DFT results

ZrFe5 in P6/mmm | r²SCAN | interband ε2 (0.5 eV): 40 | interband ε2 (0.75 eV): 47 | interband ε2 (1 eV): 38 | interband ε2 (1.25 eV): 33 | interband ε2 (1.5 eV): 35 | interband ε2 (2 eV): 23
Y4Mg in I4/mmm | r²SCAN | interband ε2 (0.5 eV): 36 | interband ε2 (0.75 eV): 31 | interband ε2 (1 eV): 25 | interband ε2 (1.25 eV): 28 | interband ε2 (1.5 eV): 19 | interband ε2 (2 eV): 16
C2 Hf8 O1 in C2/m, monoclinic | r²SCAN | interband ε2 (0.5 eV): 63 | interband ε2 (0.75 eV): 43 | interband ε2 (1 eV): 29 | interband ε2 (1.25 eV): 22 | interband ε2 (1.5 eV): 18 | interband ε2 (2 eV): 15
TbMn₆Sn₆ intermetallic in P6/mmm, hexagonal | r²SCAN | interband ε2 (3 eV): 12 | interband ε2 (5 eV): 10
dysprosium rhodium boride DyRh₄B₄ in P4₂/nmc, tetragonal | r²SCAN | interband ε2 (3 eV): 16 | interband ε2 (5 eV): 8.8
La6Au5Ge in Immm | r²SCAN | interband ε2 (3 eV): 6.8 | interband ε2 (5 eV): 8.4
ScRhGa₅ intermetallic in P4/mmm, tetragonal | r²SCAN | interband ε2 (0.5 eV): 39 | interband ε2 (0.75 eV): 31 | interband ε2 (1 eV): 31 | interband ε2 (1.25 eV): 24 | interband ε2 (1.5 eV): 21 | interband ε2 (2 eV): 24
gold tin telluride AuSn₅Te₄ in I4/mmm, tetragonal | r2SCAN+rVV10 | interband ε2 (0.5 eV): 41 | interband ε2 (0.75 eV): 58 | interband ε2 (1 eV): 55 | interband ε2 (1.25 eV): 54 | interband ε2 (1.5 eV): 51 | interband ε2 (2 eV): 27
Y₂Pd₅Pt₅ intermetallic in Pmmm, orthorhombic | r²SCAN | interband ε2 (0.5 eV): 71 | interband ε2 (0.75 eV): 39 | interband ε2 (1 eV): 42 | interband ε2 (1.25 eV): 38 | interband ε2 (1.5 eV): 33 | interband ε2 (2 eV): 19
La2Pt3Ge in Fmmm | r²SCAN | interband ε2 (0.5 eV): 60 | interband ε2 (0.75 eV): 64 | interband ε2 (1 eV): 51 | interband ε2 (1.25 eV): 32 | interband ε2 (1.5 eV): 23 | interband ε2 (2 eV): 14
barium nickel silicide BaNi₃Si₂ in C2/m, monoclinic | r²SCAN | interband ε2 (3 eV): 7.3 | interband ε2 (5 eV): 6.2
LaCu3Ge in Cmcm | r²SCAN | interband ε2 (3 eV): 11 | interband ε2 (5 eV): 8.1
La3Pd2PtSn3 in P-62m | r²SCAN | interband ε2 (3 eV): 15 | interband ε2 (5 eV): 9.2
La8AsSe3S4 in R-3m | r2SCAN+rVV10 | interband ε2 (3 eV): 3.8 | interband ε2 (5 eV): 5.3
Ti2Ni3Sn2 in R3m | r²SCAN | interband ε2 (0.5 eV): 40 | interband ε2 (0.75 eV): 32 | interband ε2 (1 eV): 20 | interband ε2 (1.25 eV): 18 | interband ε2 (1.5 eV): 24 | interband ε2 (2 eV): 15
Sr2Pd2Ge in C2/c | r²SCAN | interband ε2 (3 eV): 7.1 | interband ε2 (5 eV): 5.7
Co2NiPdAl4 in R-3m | r²SCAN | interband ε2 (0.5 eV): 16 | interband ε2 (0.75 eV): 7.9 | interband ε2 (1 eV): 9.4 | interband ε2 (1.25 eV): 8.7 | interband ε2 (1.5 eV): 8.1 | interband ε2 (2 eV): 11
Ta₅Mo₄Pd intermetallic in P4/mmm, tetragonal | r²SCAN | interband ε2 (3 eV): 18 | interband ε2 (5 eV): 16
NbW₂ intermetallic in P-3m1, trigonal | r²SCAN | interband ε2 (3 eV): 22 | interband ε2 (5 eV): 21
La4 P2 Sb1 Se1 in P2/m, monoclinic | r2SCAN+rVV10 | interband ε2 (0.5 eV): 1.4 | interband ε2 (0.75 eV): 0.60 | interband ε2 (1 eV): 0.76 | interband ε2 (1.25 eV): 1.5 | interband ε2 (1.5 eV): 3.3 | interband ε2 (2 eV): 6.2
LaAu6Al in P4/mmm | r²SCAN | interband ε2 (3 eV): 7.9 | interband ε2 (5 eV): 5.7
scandium carbide Sc₂C in R-3m, rhombohedral | r²SCAN | interband ε2 (0.5 eV): 16 | interband ε2 (0.75 eV): 17 | interband ε2 (1 eV): 14 | interband ε2 (1.25 eV): 12 | interband ε2 (1.5 eV): 13 | interband ε2 (2 eV): 10
ErPtIn intermetallic in P-62m, hexagonal | r²SCAN | interband ε2 (0.5 eV): 36 | interband ε2 (0.75 eV): 24 | interband ε2 (1 eV): 24 | interband ε2 (1.25 eV): 20 | interband ε2 (1.5 eV): 20 | interband ε2 (2 eV): 17
As1 Bi1 Hf4 P2 in P-6m2, hexagonal | r²SCAN | interband ε2 (3 eV): 15 | interband ε2 (5 eV): 9.7